Calculated properties

As measured, CaF2 (fluorite, Fm-3m) has an electronic permittivity of 2.06 (at optical frequencies). Within DFT (r2SCAN), cotunnite-type CaF2 is found to have an electronic dielectric constant of 2.33, a wavenumber of the lowest optical phonon at the Γ point of 89 cm-1, a highest Γ-point phonon frequency including LO–TO splitting of 511 cm-1, a wavenumber of the lowest infrared-active vibration of 117 cm-1 and a static birefringence of 0.24.
Within DFT (r2SCAN), Si3Ge in P-4m2 (remark: a coarse k-mesh leaves it low) is found to have an electronic dielectric constant of 11.9.
Fe(BF4)F in C2/c, no. 15 was studied in r²SCAN+U and HSE06 (remark: has imaginary modes), where its electronic dielectric constant equals 1.89, its ionic dielectric constant equals 2.26, its refractive index equals 1.38, its Δn equals 0.038, its reflectance R (hν < E_g) equals 0.025 and its electronic polarisability equals 5.02 Å³ per formula unit.
Within hybrid DFT (HSE06), Hf2MoO6 in P-1, no. 2 is found to have an electronic dielectric constant of 5.36, a refractive index of 2.32, a Δn of 0.352, a reflectance R (hν < E_g) of 0.157 and an electronic polarisability of 14.2 Å³ per formula unit.
In the lab, BaZrO3 (Pm-3m) shows an electronic permittivity of 4. Within DFT (r2SCAN), BaZrO3 in R-3c, no. 167 is found to have an electronic dielectric constant of 4.48, an ionic dielectric constant of 48.8, a refractive index of 2.12, a Δn of 0.001, a reflectance R (hν < E_g) of 0.129 and an electronic polarisability of 9.54 Å³ per formula unit.
AgGaO2 in R3m, no. 160 was studied in hybrid DFT (HSE06), where its electronic dielectric constant equals 4.99, its refractive index equals 2.23, its Δn equals 0.073, its reflectance R (hν < E_g) equals 0.146 and its electronic polarisability equals 6.33 Å³ per formula unit.
SbP2O6F in C2/c, no. 15 was studied in hybrid DFT (HSE06), where its electronic dielectric constant equals 2.67, its refractive index equals 1.63, its Δn equals 0.091, its reflectance R (hν < E_g) equals 0.058 and its electronic polarisability equals 13.1 Å³ per formula unit.
Within hybrid DFT (HSE06), zircon-type PrVO4 is found to have an electronic dielectric constant of 3.70, a refractive index of 1.92, a Δn of 0.192, a reflectance R (hν < E_g) of 0.100 and an electronic polarisability of 10.1 Å³ per formula unit.
Within hybrid DFT (HSE06), Rb2NaRhF6 in Fm-3m, no. 225 is found to have an electronic dielectric constant of 2.25, a refractive index of 1.50, a Δn of 0.000, a reflectance R (hν < E_g) of 0.040 and an electronic polarisability of 10.7 Å³ per formula unit.
Within hybrid DFT (HSE06), Ca4LuO(BO3)3 in Cm is found to have an electronic dielectric constant of 2.91, a refractive index of 1.71, a Δn of 0.039, a reflectance R (hν < E_g) of 0.068 and an electronic polarisability of 20.4 Å³ per formula unit.
Within DFT (r2SCAN), LaAu5S4 in P-1, no. 2 is found to have an electronic dielectric constant of 8.88, an ionic dielectric constant of 9.66, a refractive index of 2.98, a Δn of 0.224, a reflectance R (hν < E_g) of 0.247 and an electronic polarisability of 40.6 Å³ per formula unit.
Within hybrid DFT (HSE06), Ag2InF5 in Cmcm is found to have an electronic dielectric constant of 2.34, a refractive index of 1.53, a Δn of 0.044, a reflectance R (hν < E_g) of 0.044 and an electronic polarisability of 10.2 Å³ per formula unit.
As measured, Na3MoCl6 (P-31c) has a refractive index of 1.662 (single crystal, greatest principal value, grain section value). Within r²SCAN+U+rVV10 and HSE06, Na3MoCl6 in P-31c, no. 163 is found to have an electronic dielectric constant of 2.73, an ionic dielectric constant of 2.26, a refractive index of 1.65, a Δn of 0.022, a reflectance R (hν < E_g) of 0.060 and an electronic polarisability of 21.3 Å³ per formula unit.
CrTiF6 in P-1 was studied in hybrid DFT (HSE06), where its electronic dielectric constant equals 2.53, its refractive index equals 1.59, its Δn equals 0.059, its reflectance R (hν < E_g) equals 0.052 and its electronic polarisability equals 8.07 Å³ per formula unit.
RbPt2Se3 in R-3m was studied in r²SCAN and r²SCAN+rVV10, where its electronic dielectric constant equals 8.64, its ionic dielectric constant equals 1.86, its refractive index equals 2.94, its Δn equals 1.186, its reflectance R (hν < E_g) equals 0.242 and its electronic polarisability equals 27.0 Å³ per formula unit.
GaP3O9 in P21/c, no. 14 was studied in DFT (r2SCAN), where its electronic dielectric constant equals 2.28, its ionic dielectric constant equals 2.35, its refractive index equals 1.51, its Δn equals 0.014, its reflectance R (hν < E_g) equals 0.041 and its electronic polarisability equals 13.5 Å³ per formula unit.